Computed values

We ran DFT-r2SCAN on Sn2TiGeS4Se4 (C2) and found that its cell volume V is 686.8 Å³ and its number of formula units Z is 2.

We ran PET-OMat-S (machine-learned potential) on NbV3Ni4 (I4mm) and found that its unit cell volume (16 atoms) is 203.7 Å³.

We ran DFT-PBEsol on NbMo2C2 (Cmcm) and found that its unit cell volume (20 atoms) is 229.8 Å³.

When Y2P4O13 (C2221) is calculated with r2SCAN+rVV10, the unit cell volume (76 atoms) is 1035 Å³ and the volume per atom is 13.62 Å³.

We ran DFT-r2SCAN on Rb2BiSbO4 (C2) and found that its volume of the conventional unit cell is 338.5 Å³ and its number of atoms in the cell is 16.

When Co2AlGe2 (P-3m1) is calculated with HSEsol+SOC, the volume of the unit cell is 63.42 Å³, the number of atoms in the cell is 5 and the volume per atom is 12.68 Å³.

When LiSrBi (P63/mmc) is calculated with SOGGA11, the unit cell volume (Z = 2) is 181.9 Å³.

When SnGeScSb3Te8 (Pm) is calculated with DFT-r2SCAN, the volume of the conventional unit cell (14 atoms) is 449.6 Å³.

When Yb2InPb2 (Cmmm) is calculated with DFT-r2SCAN, the cell volume is 549.0 Å³ and the number of atoms in the cell is 20.

We ran PET-OMAD-S+D3(BJ) (machine-learned potential) on Ga2SeS (P-6m2) and found that its unit-cell volume is 172.6 Å³, its number of atoms in the cell is 8 and its volume per atom is 21.58 Å³.

When ZrAgZn17 (R3m) is calculated with DFT-r2SCAN, the unit cell volume (hexagonal axes) is 853.9 Å³ and the number of atoms in the cell is 57.

When YScGa (P4/nmm) is calculated with DFT-PBEsol, the unit cell volume (Z = 2) is 139.4 Å³.

When CsTe2O6 (R-3m) is calculated with DFT-r2SCAN, the unit cell volume (hexagonal axes, Z = 6) is 847.3 Å³.

We ran PET-MAD-S 1.6 (machine-learned potential) on Sc3SiTe2 (C2/m) and found that its conventional cell volume is 289.3 Å³ and its number of atoms in the cell is 12.

When cubanite (CuFe2S3) is calculated with revTPSS, the cell volume (24 atoms) is 426.0 Å³.

When W3V2C5 (P-6m2) is calculated with DFT-r2SCAN, the cell volume V (10 atoms) is 99.72 Å³ and the volume per atom is 9.972 Å³.

When SrMnTeO6 (P312) is calculated with r2SCAN+U, the conventional cell volume (Z = 1) is 121.3 Å³.

When Si4Sn3Ge (P-43m) is calculated with MACE-MPA-0 (machine-learned potential), the unit-cell volume (8 atoms) is 207.7 Å³ and the volume per atom is 25.97 Å³.

We ran DFT-PBEsol on U2Ni2Sn (P4/mbm) and found that its conventional cell volume is 179.0 Å³ and its number of formula units Z is 2.

We ran DFT-r2SCAN on Ce2Co3Ga (P63/mmc) and found that its volume of the unit cell is 189.0 Å³ and its number of atoms in the cell is 12.

When Sc2Bi2TeSe (P4mm) is calculated with DFT-HSE06, the cell volume is 155.5 Å³, the number of atoms in the cell is 6 and the volume per atom is 25.91 Å³.

When fcc hafnium metal is calculated with DFT (LDA), the volume of the conventional unit cell (4 atoms) is 82.68 Å³.

When Rb2PbO2 (P212121) is calculated with MACE-MPA-0 (machine-learned potential), the unit cell volume is 526.7 Å³ and the number of atoms in the cell is 20.

When Fe2Pd5Zn (Pbam) is calculated with DFT-r2SCAN, the conventional cell volume (Z = 2) is 226.7 Å³.